First-principles data

Calculations on LiLu5Se8 in Cm with r²SCAN+rVV10 yield a unit-cell volume of 705.9 Å³, a number of formula units Z of 2 and a volume per atom of 25.21 Å³.

With r2SCAN meta-GGA, we obtain for ordered YGa₀.₅Al₃.₅ in C2/m, No. 12 a unit cell volume of 376.8 Å³, a number of atoms in the cell of 20 and a volume per atom of 18.84 Å³.

Calculations on AsBaO₈PSe in Cm, No. 8 with BLYP+D3 yield a volume of the unit cell of 359.4 Å³ and a number of atoms in the cell of 24.

Calculations on NY₃Zn in Pm3̄m, No. 221 with DFT (PBEsol) yield a cell volume V (Z = 1) of 104.8 Å³ and a volume per atom of 20.95 Å³.

Calculations on Co3Sn2 in P4/mmm with DFT (PBEsol) yield a cell volume of 139.8 Å³ and a number of formula units Z of 2.

Calculations on NO₃ReSr₂ in Immm, No. 71 with r2SCAN meta-GGA yield a unit cell volume of 192.8 Å³, a number of formula units Z of 2 and a volume per atom of 13.77 Å³.

Calculations on ZnGa₂S₄ (zinc thiogallate) in P4̄2m, No. 111 with r2SCAN meta-GGA yield a volume of the unit cell of 145.0 Å³ and a number of atoms in the cell of 7.

With HSE06 hybrid DFT, we obtain for Cu₃KSSe in P3m1, No. 156 a unit cell volume (6 atoms) of 156.2 Å³ and a volume per atom of 26.03 Å³.